First-principles data

Sc3InSe4 (C2/m) (no spin) was studied in r2SCAN+rVV10, where its cell volume per atom equals 23.1 Å³ per atom.

Within HSE06+D3(BJ), Ga6Se5S (P3m1) (+2.4% uniaxial strain along [1-100]) is found to have a lowest ω_opt(Γ) (< 0 if imaginary) of 18.67 1/cm.

Within r2SCAN, ZnCu2Mg2 (Immm) is found to have an enthalpy of formation of -0.11 eV per atom.

Within r2SCAN+U+rVV10, FeCeBr6 (P-31m) is found to have a c-axis electron effective mass of 40 m_e.